DFT results

HSE06+SOC run on walstromite (BaCa₂Si₃O₉), p-type conduction finished: Seebeck coefficient at 600 K and a carrier concentration of 1e+18 cm⁻³ = 740 uV/K, Seebeck coefficient at 600 K and a carrier concentration of 1e+19 cm⁻³ = 541 uV/K, Seebeck coefficient at 600 K and a carrier concentration of 1e+20 cm⁻³ = 341 uV/K, Seebeck coefficient at 600 K and a carrier concentration of 1e+21 cm⁻³ = 127 uV/K
r2SCAN+SOC run on C₁₀H₈CdN₂O₄S (space group P4̄2₁m, tetragonal), p-type conduction finished: Seebeck coefficient at 600 K and a carrier concentration of 1e+18 cm⁻³ = 697 uV/K, Seebeck coefficient at 600 K and a carrier concentration of 1e+19 cm⁻³ = 499 uV/K, Seebeck coefficient at 600 K and a carrier concentration of 1e+20 cm⁻³ = 301 uV/K, Seebeck coefficient at 600 K and a carrier concentration of 1e+21 cm⁻³ = 112 uV/K
r2SCAN+SOC run on YbB₆ (space group Pm3̄m, cubic), n-type conduction (remark: The undoped crystal's own electrons and holes change the coefficient by 10 μV/K or more up to 10²¹ per cm³ at 300 K, up to 10²¹ at 600 K and up to 10²¹ at 900 K, and the second set's often at heavier doping and lower temperature too. Those values hang on the gap, and on giving electrons and holes the same relaxation time. r2SCAN usually makes a gap too narrow) finished: Seebeck coefficient at 600 K and a carrier concentration of 1e+18 cm⁻³ = -101 uV/K, Seebeck coefficient at 600 K and a carrier concentration of 1e+19 cm⁻³ = -100 uV/K, Seebeck coefficient at 600 K and a carrier concentration of 1e+20 cm⁻³ = -99 uV/K, Seebeck coefficient at 600 K and a carrier concentration of 1e+21 cm⁻³ = -87 uV/K
HSE06+SOC run on Ba3SrSn2 (space group Ibam), holes finished: Seebeck coefficient at 600 K and a carrier concentration of 1e+18 cm⁻³ = 108 uV/K, Seebeck coefficient at 600 K and a carrier concentration of 1e+19 cm⁻³ = 264 uV/K, Seebeck coefficient at 600 K and a carrier concentration of 1e+20 cm⁻³ = 142 uV/K, Seebeck coefficient at 600 K and a carrier concentration of 1e+21 cm⁻³ = 46 uV/K
r2SCAN+SOC run on Li₆AsS₅I (space group Cc, monoclinic), p-type conduction finished: Seebeck coefficient at 600 K and a carrier concentration of 1e+18 cm⁻³ = 689 uV/K, Seebeck coefficient at 600 K and a carrier concentration of 1e+19 cm⁻³ = 491 uV/K, Seebeck coefficient at 600 K and a carrier concentration of 1e+20 cm⁻³ = 296 uV/K, Seebeck coefficient at 600 K and a carrier concentration of 1e+21 cm⁻³ = 119 uV/K
r2SCAN+SOC run on SmRh₃C (space group Pm3̄m, cubic), p-type conduction (remark: The undoped crystal's own electrons and holes change the coefficient by 10 μV/K or more up to 10²⁰ per cm³ at 300 K, up to 10²¹ at 600 K and up to 10²¹ at 900 K, and the second set's often at heavier doping and lower temperature too. Those values, of which some even have their sign reversed, hang on the overlap, and on giving electrons and holes the same relaxation time. r2SCAN can close a real gap. In the DFT code and without spin-orbit coupling, HSE06 gives these bands no gap) finished: Seebeck coefficient at 600 K and a carrier concentration of 1e+18 cm⁻³ = -12 uV/K, Seebeck coefficient at 600 K and a carrier concentration of 1e+19 cm⁻³ = -12 uV/K, Seebeck coefficient at 600 K and a carrier concentration of 1e+20 cm⁻³ = -12 uV/K, Seebeck coefficient at 600 K and a carrier concentration of 1e+21 cm⁻³ = 3 uV/K
r2SCAN+SOC run on CdSnAsP (space group I2₁2₁2₁, orthorhombic), n-type conduction (remark: The undoped crystal's own electrons and holes change the coefficient by 10 μV/K or more up to 10¹⁸ per cm³ at 900 K, and the second set's often at heavier doping and lower temperature too. Those values hang on the gap, and on giving electrons and holes the same relaxation time. r2SCAN usually makes a gap too narrow. HSE06 gives these bands a gap of 0.75 eV) finished: Seebeck coefficient at 600 K and a carrier concentration of 1e+18 cm⁻³ = -202 uV/K, Seebeck coefficient at 600 K and a carrier concentration of 1e+19 cm⁻³ = -81 uV/K
HSE06+SOC run on AgTaF₆ (space group P3̄1c, trigonal), n-type conduction (remark: The electrons are so heavy that they may hop rather than move in bands, which the calculation assumes) finished: Seebeck coefficient at 600 K and a carrier concentration of 1e+18 cm⁻³ = -801 uV/K, Seebeck coefficient at 600 K and a carrier concentration of 1e+19 cm⁻³ = -602 uV/K, Seebeck coefficient at 600 K and a carrier concentration of 1e+20 cm⁻³ = -404 uV/K, Seebeck coefficient at 600 K and a carrier concentration of 1e+21 cm⁻³ = -206 uV/K
r2SCAN+SOC run on ScAlO₃ (space group R3̄, rhombohedral), p-type conduction finished: Seebeck coefficient at 600 K and a carrier concentration of 1e+18 cm⁻³ = 878 uV/K, Seebeck coefficient at 600 K and a carrier concentration of 1e+19 cm⁻³ = 679 uV/K, Seebeck coefficient at 600 K and a carrier concentration of 1e+20 cm⁻³ = 481 uV/K, Seebeck coefficient at 600 K and a carrier concentration of 1e+21 cm⁻³ = 284 uV/K
r2SCAN+SOC run on CuPtRhS₄ (space group Imma, orthorhombic), p-type conduction (remark: The undoped crystal's own electrons and holes change the coefficient by 10 μV/K or more up to 10¹⁹ per cm³ at 600 K and up to 10²⁰ at 900 K, and the second set's often at heavier doping and lower temperature too. Those values, of which some even have their sign reversed, hang on the gap, and on giving electrons and holes the same relaxation time. r2SCAN usually makes a gap too narrow. HSE06 gives these bands a gap of 1.32 eV) finished: Seebeck coefficient at 600 K and a carrier concentration of 1e+18 cm⁻³ = -90 uV/K, Seebeck coefficient at 600 K and a carrier concentration of 1e+19 cm⁻³ = 584 uV/K, Seebeck coefficient at 600 K and a carrier concentration of 1e+20 cm⁻³ = 422 uV/K, Seebeck coefficient at 600 K and a carrier concentration of 1e+21 cm⁻³ = 224 uV/K
r2SCAN+SOC run on double perovskite NaBa₂ReO₆, p-type conduction finished: Seebeck coefficient at 600 K and a carrier concentration of 1e+18 cm⁻³ = 840 uV/K, Seebeck coefficient at 600 K and a carrier concentration of 1e+19 cm⁻³ = 642 uV/K, Seebeck coefficient at 600 K and a carrier concentration of 1e+20 cm⁻³ = 443 uV/K, Seebeck coefficient at 600 K and a carrier concentration of 1e+21 cm⁻³ = 245 uV/K
r2SCAN+SOC run on Ba₂BiInSe₅ (space group Cmc2₁, orthorhombic), n-type conduction finished: Seebeck coefficient at 600 K and a carrier concentration of 1e+18 cm⁻³ = -566 uV/K, Seebeck coefficient at 600 K and a carrier concentration of 1e+19 cm⁻³ = -370 uV/K, Seebeck coefficient at 600 K and a carrier concentration of 1e+20 cm⁻³ = -190 uV/K, Seebeck coefficient at 600 K and a carrier concentration of 1e+21 cm⁻³ = -45 uV/K
HSE06+SOC run on Sr₃SnSe₄ (space group Pmm2, orthorhombic), p-type conduction finished: Seebeck coefficient at 600 K and a carrier concentration of 1e+18 cm⁻³ = 484 uV/K, Seebeck coefficient at 600 K and a carrier concentration of 1e+19 cm⁻³ = 288 uV/K, Seebeck coefficient at 600 K and a carrier concentration of 1e+20 cm⁻³ = 119 uV/K
r2SCAN+SOC run on IrSb3 (space group Im-3), holes (remark: The undoped crystal's own electrons and holes change the coefficient by 10 μV/K or more up to 10¹⁸ per cm³ at 600 K and up to 10¹⁸ at 900 K, and the second set's often at heavier doping and lower temperature too. Those values hang on the gap, and on giving electrons and holes the same relaxation time. HSE06 gives these bands a gap of 0.70 eV) finished: Seebeck coefficient at 600 K and a carrier concentration of 1e+18 cm⁻³ = 257 uV/K, Seebeck coefficient at 600 K and a carrier concentration of 1e+19 cm⁻³ = 117 uV/K, Seebeck coefficient at 600 K and a carrier concentration of 1e+20 cm⁻³ = 50 uV/K
HSE06+SOC run on Rh(SO₄)F (space group P1̄, triclinic), n-type conduction finished: Seebeck coefficient at 600 K and a carrier concentration of 1e+18 cm⁻³ = -790 uV/K, Seebeck coefficient at 600 K and a carrier concentration of 1e+19 cm⁻³ = -592 uV/K, Seebeck coefficient at 600 K and a carrier concentration of 1e+20 cm⁻³ = -394 uV/K, Seebeck coefficient at 600 K and a carrier concentration of 1e+21 cm⁻³ = -198 uV/K
DFT-HSE06 run on Er₂O₂Se (space group P3̄m1, trigonal), p-type conduction finished: Seebeck coefficient at 600 K and a carrier concentration of 1e+18 cm⁻³ = 653 uV/K, Seebeck coefficient at 600 K and a carrier concentration of 1e+19 cm⁻³ = 455 uV/K, Seebeck coefficient at 600 K and a carrier concentration of 1e+20 cm⁻³ = 260 uV/K, Seebeck coefficient at 600 K and a carrier concentration of 1e+21 cm⁻³ = 84 uV/K